First-principles data

Within RPA, on RPBE's structures, the (111) surface of BeAlB (space group F-43m) (sites: 1) is found to have an adsorption energy of H in the RPA of -0.44 eV, an adsorption energy of CO in the RPA of -0.58 eV and an adsorption energy of H less that of CO in the RPA of 0.14 eV.